{"compound": "Li2 O4 Pb1 Rb2", "space_group": "No. 12", "method": "DFT (r2SCAN)", "average Rb Bader charge [e]": 0.82, "average Li Bader charge [e]": 0.88, "average Pb Bader charge [e]": 1.96, "average O Bader charge [e]": -1.34}
{"compound": "Mg2RhPt", "space_group": "P4/mmm", "method": "DFT (r2SCAN)", "average Mg Bader charge [e]": 1.61, "average Rh Bader charge [e]": -1.57, "average Pt Bader charge [e]": -1.64}
{"compound": "Mg6ZnSn", "space_group": "Amm2", "method": "DFT (r2SCAN)", "average Zn Bader charge [e]": -2.01, "average Sn Bader charge [e]": -2.66}
{"compound": "As3 La8 Se4", "space_group": "No. 12", "method": "r2SCAN+rVV10", "average La Bader charge [e]": 1.46, "average As Bader charge [e]": -1.82, "average Se Bader charge [e]": -1.49}
{"compound": "Hf1 Rh2 Si1", "space_group": "No. 63", "method": "DFT (r2SCAN)", "average Rh Bader charge [e]": -1.07, "average Hf Bader charge [e]": 1.79, "average Si Bader charge [e]": 0.36}
{"compound": "Rb2NaI3", "space_group": "Immm", "method": "r2SCAN+rVV10", "average Rb Bader charge [e]": 0.81, "average Na Bader charge [e]": 0.88, "average I Bader charge [e]": -0.84}
{"compound": "Au5 Ba16 Pt3", "space_group": "No. 8", "method": "DFT (r2SCAN)", "average Ba Bader charge [e]": 0.88, "average Pt Bader charge [e]": -1.88, "average Au Bader charge [e]": -1.68}
{"compound": "La7Fe4C9", "space_group": "C2/m", "method": "DFT (r2SCAN)", "average La Bader charge [e]": 1.49, "average Fe Bader charge [e]": 0.25, "average C Bader charge [e]": -1.27}
{"compound": "Ni3ZnB2", "space_group": "C2/m", "method": "DFT (r2SCAN)", "average Ni Bader charge [e]": 0.07, "average Zn Bader charge [e]": 0.27, "average B Bader charge [e]": -0.24}
{"compound": "Hf3 N4 Sc2", "space_group": "No. 164", "method": "DFT (r2SCAN)", "average Sc Bader charge [e]": 1.78, "average N Bader charge [e]": -1.94}
{"compound": "Al1 V8 W3", "space_group": "No. 160", "method": "DFT (r2SCAN)", "average V Bader charge [e]": 0.21, "average W Bader charge [e]": -0.75, "average Al Bader charge [e]": 0.59}
{"compound": "Lu3Co11B4", "space_group": "P6/mmm", "method": "DFT (r2SCAN)", "average Lu Bader charge [e]": 1.62, "average Co Bader charge [e]": -0.26, "average B Bader charge [e]": -0.49}
{"compound": "Cu3 La1", "space_group": "No. 62", "method": "DFT (r2SCAN)", "average La Bader charge [e]": 1.37, "average Cu Bader charge [e]": -0.46}
{"compound": "Fe5 Mn1 Ti6", "space_group": "No. 65", "method": "DFT (r2SCAN)", "average Ti Bader charge [e]": 1.28, "average Mn Bader charge [e]": -1.06, "average Fe Bader charge [e]": -1.32}
{"compound": "1T-Gd2CCl2", "method": "r2SCAN+rVV10", "average Gd Bader charge [e]": 1.81, "average C Bader charge [e]": -2.14, "average Cl Bader charge [e]": -0.74}
{"compound": "Ba4 O18 Sb3 Sr2 Y3", "space_group": "No. 1", "method": "DFT (r2SCAN)", "average Ba Bader charge [e]": 1.57, "average Sr Bader charge [e]": 1.64, "average Y Bader charge [e]": 2.22, "average Sb Bader charge [e]": 3.05, "average O Bader charge [e]": -1.41}
{"compound": "Rh2 Ru1 V3", "space_group": "No. 65", "method": "DFT (r2SCAN)", "average V Bader charge [e]": 1.07, "average Ru Bader charge [e]": -1.05, "average Rh Bader charge [e]": -1.08}
{"compound": "B1 Co4 Y1", "space_group": "No. 191", "method": "DFT (r2SCAN)", "average Y Bader charge [e]": 1.67, "average Co Bader charge [e]": -0.29, "average B Bader charge [e]": -0.52}
{"compound": "F3 Rb2", "space_group": "No. 36", "method": "DFT (r2SCAN)", "average Rb Bader charge [e]": 0.90, "average F Bader charge [e]": -0.60}
{"compound": "Al4 Ir1 La1 Si2", "space_group": "No. 123", "method": "DFT (r2SCAN)", "average La Bader charge [e]": 1.44, "average Ir Bader charge [e]": -5.03, "average Al Bader charge [e]": 1.86, "average Si Bader charge [e]": -1.92}
{"compound": "B1 S2 Sc4 Se1", "space_group": "No. 119", "method": "DFT (r2SCAN)", "average Sc Bader charge [e]": 1.65, "average B Bader charge [e]": -2.12, "average Se Bader charge [e]": -1.46, "average S Bader charge [e]": -1.51}
{"compound": "Ga5 O14 Y3 Zr1", "space_group": "No. 150", "method": "DFT (r2SCAN)", "average Y Bader charge [e]": 2.30, "average Ga Bader charge [e]": 1.93, "average Zr Bader charge [e]": 2.65, "average O Bader charge [e]": -1.37}
{"compound": "Cu1 Mn1 Ni1 Te3", "space_group": "No. 11", "method": "r2SCAN+rVV10", "average Cu Bader charge [e]": 0.06, "average Ni Bader charge [e]": 0.09, "average Mn Bader charge [e]": 0.88, "average Te Bader charge [e]": -0.34}
{"compound": "EuPdP", "space_group": "P63/mmc", "method": "DFT (r2SCAN)", "average Eu Bader charge [e]": 1.48, "average Pd Bader charge [e]": -0.56, "average P Bader charge [e]": -0.92}